Simulation summary

r²SCAN gives the (100) surface of La2ZrS5 in Pnma (ending in S over S and 2 La, from the bulk band edges) a surface ionization energy of 4.68 eV. r²SCAN gives low-cristobalite GaPO4(011) (terminated by 2 O, with O beneath, from the bulk band edges) a surface ionization energy of 9.45 eV. HSE predicts that CsTi2Cl7(001) in #11 (CsCl3-terminated, with Ti2Cl beneath, from the bulk band edges) has a surface ionization energy of 6.39 eV. r²SCAN predicts that RaNb2O6(001) in #14 has a surface ionization energy of 5.73 eV. r²SCAN gives theta-Al2O3(20-1) (Al-terminated, with O beneath, from the bulk band edges) a surface ionization energy of 8.30 eV. r²SCAN gives the (101) surface of tetragonal Na3PS4 in P-421c a surface ionization energy of 4.52 eV. optB88-vdW gives Hg2ZnS3(010) in #36 (t_film = 10.5 Å) a surface ionization energy of 5.87 eV. r²SCAN gives bilayer Ruddlesden–Popper La3Ni2O7(100) in #63 (O-terminated, with La beneath, from the bulk band edges) a surface ionization energy of 3.11 eV. PBEsol+SOC gives a vanadium substitutional on platinum (next to 3 Se and 3 Te) in a sheet of Pt3Se4Te2 (substituted fraction x = 1/9) (remark: doubtful) an ionization energy of 4.72 eV. GGA-PBEsol predicts that SnGe2(110) in #74 (hydrogen-terminated film, 6.0 Å thick) has a surface ionization energy of 5.07 eV. HSE03+SOC gives the (10-11) surface of YScO3 in R-3 (13.6 Å film) a surface ionization energy of 5.44 eV. r²SCAN+rVV10 predicts that KNa2Sb(111) in #225 has a surface ionization energy of 2.17 eV. r²SCAN+rVV10 predicts that the (011) surface of V2P4S13 in P-1 (ending in 2 S over 2 S and S, from the bulk band edges) has a surface ionization energy of 5.97 eV. HSE gives Ag2GaBSe4(110) in #82 (Se-terminated, with AgB beneath, from the bulk band edges) a surface ionization energy of 6.05 eV. HSE gives Nd3CuGeS7(11-20) in #173 (terminated by half a plane of Cu2Ge2S2, with 2 S beneath, from the bulk band edges) (remark: 4f levels left out) a surface ionization energy of 6.18 eV. GGA-PBEsol gives LaBiO2Se(010) in #11 (t_film = 8.1 Å) a surface ionization energy of 4.35 eV.